{"compound": "WMnIr2", "space_group": "P4/mmm", "method": "DFT-r2SCAN", "cell volume [Å³]": 56.28, "number of formula units Z": 1}
{"compound": "K2Pb4Si8O21", "space_group": "P-1", "method": "DFT-r2SCAN", "conventional cell volume (35 atoms) [Å³]": 527.1}
{"compound": "TmPO4", "space_group": "I41/amd", "method": "r2SCAN+D3", "cell volume V (24 atoms) [Å³]": 272.9}
{"compound": "ideal beta-cristobalite GeO2", "method": "CHGNet 0.3.0+D3(BJ) (machine-learned potential)", "cell volume (24 atoms) [Å³]": 504.4, "volume per atom [Å³]": 21.02}
{"compound": "LiBaAsP6", "space_group": "P-1", "method": "DFT-r2SCAN", "cell volume [Å³]": 445.1, "number of formula units Z": 2, "volume per atom [Å³]": 24.73}
{"compound": "Nb3Ru4Cu", "space_group": "I4/mmm", "method": "SevenNet-l3i5 (machine-learned potential)", "cell volume V [Å³]": 245.8, "number of atoms in the cell": 16}
{"compound": "ErPtSb", "space_group": "F-43m", "method": "DFT-r2SCAN", "cell volume (12 atoms) [Å³]": 281.0}
{"compound": "K2BaSiO4", "space_group": "Pmn21", "method": "DFT-r2SCAN", "cell volume V [Å³]": 271.7, "number of atoms in the cell": 16}